Calculated properties

C8H12Cl4N4O2V2 (P-1) by SCAN+rVV10 -> total spin moment 2.00 μB per formula unit
Cu2La2O5 (Pbam) by r2SCAN meta-GGA -> total spin moment 0.00 μB/formula unit
NaGeB3 (Cmcm) by r2SCAN+rVV10 -> total spin moment per formula unit 0.00 μB
VTa2TiC2 (P3m1) by r2SCAN meta-GGA (remark: the magnetic order is undecided) -> total spin moment 0.34 μB per formula unit
Bi2SnCd (I-42d) by r2SCAN+rVV10 -> total magnetic moment per formula unit 0.00 μB
InGeTaO6 (P312) by r2SCAN meta-GGA -> magnetic moment 0.00 μB/formula unit
W17HfSe36 (P-6m2) by HSE06+D3 -> total magnetic moment 0.00 μB/formula unit
CuIr2Hf (Fm-3m) by r2SCAN meta-GGA -> net magnetic moment 0.00 μB/formula unit